Formula, Space group, Functional, Phonon contribution to the entropy (T = 50 K) [J/(mol K)], Phonon contribution to the entropy (T = 100 K) [J/(mol K)], Phonon contribution to the entropy (T = 200 K) [J/(mol K)], Phonon contribution to the entropy (T = 298 K) [J/(mol K)], Phonon contribution to the entropy (T = 600 K) [J/(mol K)], Phonon contribution to the entropy (T = 1000 K) [J/(mol K)]
MgZrCl₆, P3̄1c, r2SCAN+rVV10, 33.6, 93.6, 193.6, 264.0, 397.6, 497.6
Ga8BiAs7, F-43m, r2SCAN meta-GGA, 66, 189, 398, 542, 811, 1013